DFT results

1. Y2CTe (space group P63/mmc): HSE (remark: without scattering by electrons; metallic, and in good metals electrons carry most of the heat; the lattice part leaves out scattering by electrons, so may be too high) lattice thermal conductivity along a at 300 K by the Boltzmann equation in HSE06 5.17 W/(m K), lattice thermal conductivity along b at 300 K by the Boltzmann equation in HSE06 5.17 W/(m K), lattice thermal conductivity along c at 300 K by the Boltzmann equation in HSE06 5.94 W/(m K), mean lattice thermal conductivity with one isotope of each element at 300 K by the Boltzmann equation in HSE06 5.52 W/(m K), lattice thermal conductivity in its best direction at 300 K by the Boltzmann equation in HSE06 5.94 W/(m K)